Simulation summary

According to r2SCAN, Li2Ga2Se3S (space group C2) has a unit cell volume (16 atoms) of 359.2 Å³.
At the optB88-vdW level, Al2GaZr (space group I4/mmm) shows a unit cell volume (8 atoms) of 143.5 Å³ and a volume per atom of 17.94 Å³.
At the r2SCAN level, TlAuGd (space group F-43m) shows a unit cell volume (Z = 4) of 319.7 Å³.
According to r2SCAN, ZnCd3S4 (space group P-43m) has a unit-cell volume of 190.4 Å³ and a number of formula units Z of 1.
According to r2SCAN, wurtzite indium(III) nitride has a conventional cell volume (4 atoms) of 62.36 Å³.
At the r2SCAN level, Cu2Cs3I5 (space group Pnma) shows a cell volume V (40 atoms) of 1746 Å³ and a volume per atom of 43.64 Å³.
At the r2SCAN level, Y4Ti3SnO14 (space group R-3m) shows a unit cell volume (hexagonal axes, 66 atoms) of 789.4 Å³.
At the r2SCAN+rVV10 level, MnNa3H6 (space group R-3) shows a volume of the conventional unit cell (hexagonal axes, Z = 3) of 314.6 Å³.